According to DFT (r2SCAN), MnPtH6 [R-3] has a cell volume V (hexagonal axes) of 206.0 Å³, a number of formula units Z of 3 and a volume per atom of 8.582 Å³.
At the DFT (r2SCAN) level, Mn3Fe3Si2B [P-62m] shows a conventional cell volume of 102.9 Å³ and a number of atoms in the cell of 9.
According to DFT (r2SCAN), Pt3Pb2Te2 [Pmmn] has a unit cell volume (14 atoms) of 355.7 Å³.
According to GAM, Mo2RhPt [Pmmm] has a volume of the unit cell of 60.29 Å³ and a number of atoms in the cell of 4.
According to DFT (LDA), tetradymite-type Bi2SeTe2 has a unit cell volume (hexagonal axes) of 458.2 Å³, a number of atoms in the cell of 15 and a volume per atom of 30.55 Å³.
At the DFT (r2SCAN) level, LiVCo2 [Fm-3m] shows a unit-cell volume (Z = 4) of 176.3 Å³.
According to DFT (r2SCAN), K2SrHgSbAs [Pmc21] has a cell volume of 388.9 Å³ and a number of formula units Z of 2.
At the r2SCAN+rVV10 level, GdThTe6 [Pm] shows a unit cell volume of 275.7 Å³ and a number of formula units Z of 1.
At the DFT-PBE level, SiBC [P-6m2] shows a unit cell volume of 29.39 Å³ and a number of atoms in the cell of 3.
According to DFT (r2SCAN), K3RbSn2As4 [Cm] has a volume of the unit cell of 693.9 Å³, a number of atoms in the cell of 20 and a volume per atom of 34.70 Å³.
According to DFT (r2SCAN), Sc4Te3Se [Pm-3m] has a cell volume of 195.3 Å³ and a number of formula units Z of 1.
According to r2SCAN+rVV10, InGa(BO3)2 [R-3] has a cell volume V (hexagonal axes) of 282.6 Å³ and a number of formula units Z of 3.
At the DFT (LDA) level, NiAuTe [P4/nmm] shows a unit-cell volume of 104.9 Å³, a number of formula units Z of 2 and a volume per atom of 17.48 Å³.
According to BEEF-vdW, Y3AlO [Pm-3m] has a volume of the conventional unit cell of 106.3 Å³ and a number of atoms in the cell of 5.
At the PET-OMat-S (machine-learned potential) level, In3AlAs2Bi2 [P3m1] shows a volume of the conventional unit cell (8 atoms) of 264.3 Å³.
According to PET-OMat-S (machine-learned potential), ZnCu2 [I4/mmm] has a cell volume of 75.37 Å³ and a number of atoms in the cell of 6.
According to r2SCAN+rVV10, Ag2HgSiSe4 [Pc] has a unit cell volume of 404.5 Å³ and a number of formula units Z of 2.
At the DFT (r2SCAN) level, Hf3C2 [Fddd] shows a volume of the unit cell of 1194 Å³ and a number of atoms in the cell of 80.
At the MACE-MPA-0 (machine-learned potential) level, SrSnHgO2Cl2 [Cm] shows a volume of the unit cell of 313.9 Å³ and a number of atoms in the cell of 14.
At the DFT-PBEsol level, TaWGeSi3 [Amm2] shows a unit cell volume (12 atoms) of 171.3 Å³.
According to DFT-PBE, Sc2TiFe3Si3 [Ima2] has a unit-cell volume (36 atoms) of 506.5 Å³.
At the PET-MAD-S 1.6 (machine-learned potential) level, Sc2LiGa3 [P3m1] shows a unit-cell volume (6 atoms) of 106.7 Å³.
According to DFT (r2SCAN), Pd5CuAl2 [Pbam] has a cell volume of 224.8 Å³, a number of atoms in the cell of 16 and a volume per atom of 14.05 Å³.
At the DFT-PBEsol level, VMoIr6 [Fm-3m] shows a volume of the unit cell of 447.6 Å³ and a number of atoms in the cell of 32.